Calculated properties

| formula | symmetry | case | functional | shift of the outer Hg atoms toward the vacuum, relative to the slab midplane [angstrom] |
|---|---|---|---|---|
| hexagonal YHg2 | #191 | (0001) surface, a half layer of Hg termination above Y | r2SCAN | -0.32 |